At the r²SCAN level, ZrNiH3 (Cmcm) shows a volume of 7.9 Å³/atom. At the HISS level, a (10-10)-oriented hexagonal Sc2Co3Si surface (P6_3/mmc) (4.3 Å thick film) shows a magnetization M of 0.78 μB/atom. According to r²SCAN, the (011) surface of Sn(SeO3)2 (P21/c) (ending in O over Se and O) has an E_SS − E_V (filled surface states) of 1.04 eV, a depth of empty surface states below the conduction band minimum of 0.41 eV and a direction-averaged surface stress (tensile positive) of 0.5 N/m. According to r²SCAN+U, tetragonal ZnMnO2 (I-42d) has an energy above hull (E_hull) of 15 meV/atom and a density of 5.05 g cm⁻³. According to r²SCAN, tetragonal CaY8 (I4/mmm) has a plasma frequency of 1.67 eV, a root-mean-square Fermi velocity of 1.92 ×10⁵ m/s, a ρ_0λ product of 36.7 ×10⁻¹⁶ Ω m², a smallest intraband plasma frequency of 1.39 eV, a maximum Drude plasma frequency of 2.13 eV and a ρ × λ (best axis) of 22.7 ×10⁻¹⁶ Ω m². According to GGA-PBEsol, hexagonal Li4PdPt (P6/mmm) has a density of 6.84 g cm⁻³, an energy relative to competing phases of 1 meV/atom and an electronic density of states at the Fermi level N(E_F) of 0.22 per eV per atom. At the r²SCAN+rVV10 level, orthorhombic CsCaAlTe3 (Cmcm) shows a formation energy from the elements of -1.28 eV per atom. At the r²SCAN level, monoclinic PaUO5 (C2/c) shows a 5f orbital population per U atom (occupied states) of 2.6, a centre of gravity of the occupied U 5f states with respect to the top of the valence band of -2.09 eV, a 2p orbital population per O atom (occupied states) of 4.5 and a centre of gravity of the occupied O 2p states with respect to the top of the valence band of -3.73 eV. According to r²SCAN, the Nb_Ti[0] defect in trigonal TiNb5Al2C4 (P-3m1) (pure-element reservoirs, 48-atom supercell) has an energy of formation of 0.62 eV. According to r²SCAN, monoclinic LaC2IO6 (C2/c) (evaluated at temperature T = 300 K) has a frequency at 50% cumulative lattice thermal conductivity for 100 nm grains of 55 cm-1. At the r²SCAN with HSE06 band edges level, the Ni5Ga3/germanium (001) contact (remark: this method failed its lab check) shows a barrier height Φ_Bn of 0.55 eV and a barrier height Φ_Bp of 0.10 eV. At the HSE level, tetragonal Sr2RuMnO6 (P4/mcc) shows a theoretical VBM–CBM gap of 0.00 eV. At the r²SCAN+U level, orthorhombic CuNiPtO4 (Imma) shows an abs(m_spin) on Cu (SOC) of 0.59 μB and an abs(m_spin) on Ni (SOC) of 1.63 μB. According to r²SCAN, a (102)-oriented orthorhombic TiB surface (Pnma) has an E_surf of 2.99 J m-2. According to r²SCAN, monoclinic LiYbP4O12 (C2/c) has a formation energy from the elements of -2.59 eV per atom. According to GGA-PBEsol, In2AlP2As (P3m1) has a direction-averaged hole mass m_h (harmonic mean) of 0.165 mₑ, a G_Hill of 34.22 GPa, an E_Hill of 87.99 GPa, a single-crystal elastic constant C11 of 121.3 GPa and a single-crystal elastic constant C12 of 45.81 GPa. According to HSE06+SOC, electrons in Sr3WN4 (Pmn21) has a maximum S²σ/τ at 300 K of 4.7 ×10¹⁰ W/(m K² s), a maximum S²σ/τ at 600 K of 12 ×10¹⁰ W/(m K² s) and a maximum S²σ/τ at 900 K of 19 ×10¹⁰ W/(m K² s). At the HSE06+BSE level, monoclinic AlNbO4 (C2/m) shows a binding energy E_b of the lowest-energy direct exciton of 1.258 eV, an energy of the first bright exciton of 4.219 eV and a refractive index n at 589 nm with electron-hole interaction of 2.037. According to HSE, monoclinic AgPd4O8 (C2/m) has a theoretical minimum direct band gap of 0.74 eV. According to HSE06+SOC, electrons in SrZr2F10 (C2/c) has a maximum S²σ/τ at 300 K of 6.7 ×10¹⁰ W/(m K² s), a maximum S²σ/τ at 600 K of 12 ×10¹⁰ W/(m K² s) and a maximum S²σ/τ at 900 K of 14 ×10¹⁰ W/(m K² s). According to GGA-PBEsol, tetragonal AgNiGaAl (P4mm) has a wavenumber of the lowest-lying optical phonon at the Brillouin zone centre (negative if imaginary) of 72.90 cm-1. According to r²SCAN+rVV10, CsNa3Pb4Br12 (Im-3) has an electric field gradient asymmetry η at the lead nucleus of 0.00, a principal EFG component V_zz at the Br site of 15.6 ×10²¹ V/m², an electric field gradient asymmetry η at the bromine nucleus of 0.52, a Br quadrupolar coupling magnitude of 116 MHz and a highest nuclear quadrupole resonance frequency of bromine of 60.6 MHz. At the r²SCAN+SOC level, holes in tetragonal MgBeTe2 (P-4m2) shows a S at carrier concentration 1e+18 cm⁻³ and T = 600 K of 559 μV/K, a S at carrier concentration 1e+19 cm⁻³ and T = 600 K of 366 μV/K, a S at carrier concentration 1e+20 cm⁻³ and T = 600 K of 202 μV/K and a S at carrier concentration 1e+21 cm⁻³ and T = 600 K of 87 μV/K. According to GGA-PBEsol, TaFeRu2 (Fm-3m) has a majority-spin plasma energy of 3.0 eV, a majority-spin DOS at E_F of 0.15 per eV per atom, a majority-spin electron–phonon coupling constant λ of 0.19, a spin-resolved λ_tr for the majority channel of 0.19, a ħω_p (minority spin) of 3.2 eV and a N(E_F) for minority spin of 0.35 per eV per atom. At the r²SCAN+U shifted to the HSE06 gap level, AlVO3 (P-1) shows a zero-frequency electronic refractive index of 2.01, a high-frequency relative permittivity of 4.05, a refractive index at 589 nm of 2.07, a birefringence Δn at long wavelengths of 0.117, a birefringence value (Δn) at λ = 589 nm of 0.170 and an Abbe's number of 17. At the r²SCAN+rVV10 level, monoclinic Cs2Li2SrBr6 (C2/m) shows a formation energy from the elements of -1.99 eV per atom. At the r²SCAN level, S substituting for P in Cr4GeC2P (P-6m2) (1 in 4) shows a DOS within ~0.4 eV of E_F of 0.600 states/eV per atom, a degree of spin polarisation around E_F of 38.84 %, a M_tot per cell of 34.37 μB and a largest on-site spin moment of 2.248 μB. According to HSE, a (10-14)-oriented rhombohedral YZnPO surface (R-3m) (outermost layer ZnO, subsurface P, from the bulk band edges) has a surface ionization energy of 4.48 eV. At the r²SCAN level, tetragonal HfCuGaGe (P4/nmm) shows a principal EFG component V_zz at the Ge site of 13.3 ×10²¹ V/m², an electric field gradient asymmetry η at the germanium nucleus of 0.00, a Ge quadrupolar coupling magnitude of 63.0 MHz and a highest nuclear quadrupole resonance frequency of germanium of 10.5 MHz. According to r²SCAN with HSE06 band edges, the F_S defect in rhombohedral RbPt2S3 (R-3m) has a photoluminescence linewidth at 300 K for recombination of a conduction-band electron with the defect in charge state +1 of 0.38 eV. According to r²SCAN, amorphous Co84Ta10W6 alloy (remark: a learned potential made the glass; some cells are partly ordered) has a density of 11.0 g cm⁻³. At the HSE level, La2LuV3O12 (C2/c) shows a theoretical VBM–CBM gap of 4.53 eV.